Calculated properties

At the r2SCAN+rVV10 with HSE06 band edges level, Mg-site Li (LiMg) in Mg₄ZnSe₅ (space group R3m) (position 3a, x/a = 0, y/b = 0, z/c = 0.2) (remark: further charges may be stable) shows an emission width at 300 K (electron capture at charge 0) of 0.45 eV.

According to r2SCAN with HSE06 band edges, Sr-site Li (LiSr) in Sr₂Pt(OH)₈ (space group P2₁/c) (remark: further charges may be stable) has an emission width at 300 K (electron capture at charge 0) of 0.79 eV.

At the r2SCAN with HSE06 band edges level, N vacancy in Li8N2Te (space group I41md) shows an emission width at 300 K (electron capture at charge +2) of 0.48 eV.

According to r2SCAN with HSE06 band edges, La on Ta's site in Ba2LaTaO6 (space group C2/m) (remark: further charges may be stable) has an emission width at 300 K (electron capture at charge -1) of 0.43 eV.

At the r2SCAN with HSE06 band edges level, Zr on La's site in BaLa2PtO5 (space group P4/mbm) (remark: further charges may be stable) shows an emission width at 300 K (hole capture at charge -1) of 0.67 eV.

According to r2SCAN with HSE06 band edges, K on Ba's site in Ba3Al4O9 (space group P-1) (site 2i at 0.3 0.22 0.46) (remark: further charges may be stable) has an emission width at 300 K (electron capture at charge 0) of 0.67 eV.

At the r2SCAN with HSE06 band edges level, Zr-site Nb (NbZr) in Ba₂PtZrO₆ (space group Fm3̄m) (remark: further charges may be stable) shows an emission width at 300 K (hole capture at charge 0) of 0.68 eV.

At the r2SCAN with HSE06 band edges level, Sr-site Li (LiSr) in SrAl₄O₇ (space group C2/c) (remark: further charges may be stable) shows an emission width at 300 K (electron capture at charge 0) of 0.81 eV.